Simulation summary

| formula | space group | functional | result |
|---|---|---|---|
| orthorhombic ordered Cs0.5K0.5Li2Sb | Pmm2, no. 25 | r2SCAN+rVV10 | number of 5p electrons per cesium atom in filled states 6.0; occupied Cs 5p band centre relative to the VBM -9.47 eV; number of 3p electrons per potassium atom in filled states 6.0; occupied K 3p band centre relative to the VBM -15.18 eV; number of 5s electrons per antimony atom in filled states 1.7; occupied Sb 5s band centre relative to the VBM -8.05 eV |
| Pr6Fe13Bi | I4/mcm | r2SCAN | number of 6p electrons per bismuth atom in filled states 3.7; occupied Bi 6p band centre relative to EF -2.72 eV |
| orthorhombic AlZr4Sc3 | Immm, no. 71 | r2SCAN | number of 3d electrons per scandium atom in filled states 1.8; occupied Sc 3d band centre relative to EF -1.14 eV; number of 4d electrons per zirconium atom in filled states 3.2; occupied Zr 4d band centre relative to EF -1.30 eV; number of 3p electrons per aluminum atom in filled states 2.5; occupied Al 3p band centre relative to EF -2.26 eV |
| rhombohedral Pu3NpRb3S8 | R-3m, no. 166 | r2SCAN+rVV10 | number of 4p electrons per rubidium atom in filled states 6.0; occupied Rb 4p band centre relative to the VBM -11.44 eV; number of 6d electrons per neptunium atom in filled states 2.3; number of 5f electrons per neptunium atom in filled states 3.9; occupied Np 5f band centre relative to the VBM -1.43 eV; number of 6d electrons per plutonium atom in filled states 2.0 |
| SrPt2AlSn | P4/nmm | r2SCAN | number of 5p electrons per tin atom in filled states 3.0; occupied Sn 5p band centre relative to EF -3.38 eV |
| orthorhombic ZnGeO3 | Pmma, no. 51 | r2SCAN | number of 3d electrons per zinc atom in filled states 9.9; occupied Zn 3d band centre relative to the VBM -4.79 eV; number of 4s electrons per germanium atom in filled states 0.5; occupied Ge 4s band centre relative to the VBM -8.46 eV; number of 4p electrons per germanium atom in filled states 1.0; occupied Ge 4p band centre relative to the VBM -5.34 eV |
| Ba2PdAuSb2 | P-6m2 | r2SCAN+rVV10 | number of 5p electrons per barium atom in filled states 6.0; occupied Ba 5p band centre relative to EF -13.38 eV; number of 4d electrons per palladium atom in filled states 9.5; occupied Pd 4d band centre relative to EF -2.40 eV; number of 5d electrons per gold atom in filled states 9.7; occupied Au 5d band centre relative to EF -4.59 eV |
| hexagonal Bi4SrSi3O13 | P63, no. 173 | r2SCAN | number of 2p electrons per oxygen atom in filled states 5.1; occupied O 2p band centre relative to the VBM -2.65 eV |
| rhombohedral Ta3MgCa4N8 | R-3m, no. 166 | r2SCAN | number of 5d electrons per tantalum atom in filled states 2.8; occupied Ta 5d band centre relative to EF -4.84 eV; number of 2p electrons per nitrogen atom in filled states 4.5; occupied N 2p band centre relative to EF -3.96 eV |
| rhombohedral ZnPtIr2Sc4 | R-3m, no. 166 | r2SCAN | number of 3d electrons per scandium atom in filled states 1.9; occupied Sc 3d band centre relative to EF -2.76 eV; number of 5d electrons per iridium atom in filled states 8.1; occupied Ir 5d band centre relative to EF -2.99 eV; number of 5d electrons per platinum atom in filled states 8.9; occupied Pt 5d band centre relative to EF -4.10 eV |
| monoclinic InCd2LiSe4 | Cm, no. 8 | r2SCAN+rVV10 | number of 4d electrons per cadmium atom in filled states 10; occupied Cd 4d band centre relative to the VBM -7.75 eV; number of 5s electrons per indium atom in filled states 1.0; occupied In 5s band centre relative to the VBM -5.90 eV; number of 5p electrons per indium atom in filled states 1.6; number of 4p electrons per selenium atom in filled states 5.0 |
| tetragonal ZnPtCaGe2 | I-4m2, no. 119 | r2SCAN | number of 5d electrons per platinum atom in filled states 9.2; occupied Pt 5d band centre relative to EF -3.58 eV; number of 3d electrons per zinc atom in filled states 10; occupied Zn 3d band centre relative to EF -7.73 eV; number of 4s electrons per germanium atom in filled states 1.5; occupied Ge 4s band centre relative to EF -9.17 eV |
| Mn3NiRh2As3 | Amm2 | r2SCAN | number of 3d electrons per manganese atom in filled states 5.5; occupied Mn 3d band centre relative to EF -3.29 eV; number of 3d electrons per nickel atom in filled states 8.9; occupied Ni 3d band centre relative to EF -2.32 eV; number of 4d electrons per rhodium atom in filled states 8.3; occupied Rh 4d band centre relative to EF -3.12 eV |
| rhombohedral AuCa2N | R-3m, no. 166 | r2SCAN | number of 5d electrons per gold atom in filled states 9.9; occupied Au 5d band centre relative to the VBM -3.20 eV; number of 2p electrons per nitrogen atom in filled states 4.8; occupied N 2p band centre relative to the VBM -0.37 eV |
| Ca4In3Sn | P4/mmm | r2SCAN | number of 5s electrons per indium atom in filled states 1.6; occupied In 5s band centre relative to EF -5.33 eV; number of 5p electrons per indium atom in filled states 2.7; occupied In 5p band centre relative to EF -1.65 eV; number of 5s electrons per tin atom in filled states 1.7; occupied Sn 5s band centre relative to EF -7.31 eV |
| Sc4SiTeSe2 | P2/m | r2SCAN | number of 5p electrons per tellurium atom in filled states 4.6; occupied Te 5p band centre relative to EF -4.30 eV; number of 4p electrons per selenium atom in filled states 4.8; occupied Se 4p band centre relative to EF -4.77 eV |
| YPd6As4 | P-6m2 | r2SCAN | number of 4p electrons per arsenic atom in filled states 3.6; occupied As 4p band centre relative to EF -4.46 eV |
| Nb10Ga3Sn3 | Fmm2 | r2SCAN | number of 4d electrons per niobium atom in filled states 4.3; occupied Nb 4d band centre relative to EF -2.01 eV; number of 4s electrons per gallium atom in filled states 1.0; occupied Ga 4s band centre relative to EF -7.10 eV; number of 4p electrons per gallium atom in filled states 2.3; occupied Ga 4p band centre relative to EF -2.91 eV |
| monoclinic MnLi3SbO6 | C2, no. 5 | r2SCAN+U | number of 3d electrons per manganese atom in filled states 4.8; occupied Mn 3d band centre relative to the VBM -3.41 eV; number of 5s electrons per antimony atom in filled states 0.7; occupied Sb 5s band centre relative to the VBM -7.44 eV; number of 5p electrons per antimony atom in filled states 1.0; occupied Sb 5p band centre relative to the VBM -4.31 eV |
| monoclinic PtRhGe4 | C2/c, no. 15 | r2SCAN | number of 4p electrons per germanium atom in filled states 2.5; occupied Ge 4p band centre relative to EF -3.53 eV |
| Bi3O2(AsO4)2 | P-1 | r2SCAN | number of 6s electrons per bismuth atom in filled states 1.7; occupied Bi 6s band centre relative to the VBM -7.90 eV; number of 6p electrons per bismuth atom in filled states 1.2; occupied Bi 6p band centre relative to the VBM -3.60 eV; number of 4s electrons per arsenic atom in filled states 0.5; occupied As 4s band centre relative to the VBM -8.50 eV |
| CaAu6Sn2 | P4/mmm | r2SCAN | number of 5d electrons per gold atom in filled states 9.7; occupied Au 5d band centre relative to EF -4.54 eV; number of 5s electrons per tin atom in filled states 1.5; occupied Sn 5s band centre relative to EF -8.21 eV; number of 5p electrons per tin atom in filled states 3.2; occupied Sn 5p band centre relative to EF -3.61 eV |
| K4Na2Fe(HF2)3F6 | P2 | r2SCAN+U | number of 2p electrons per fluorine atom in filled states 5.7; occupied F 2p band centre relative to the VBM -1.91 eV |
| Nb4Cr5MnFe2 | Amm2 | r2SCAN | number of 3d electrons per iron atom in filled states 6.7; occupied Fe 3d band centre relative to EF -2.68 eV |